r2SCAN meta-GGA run on IrMgSn₂ in Cmcm, [001] axis strained uniaxially by +3% finished: largest Ir–ligand distance in the first coordination shell = 2.902 Å, mean transverse strain ε_trans = -0.869 %
GGA-PBEsol run on IrMnZr in Imma, -0.75% (001) biaxial strain finished: largest Ir–ligand distance in the first coordination shell = 3.033 Å, relative change in the (001) interplanar spacing = 0.666 %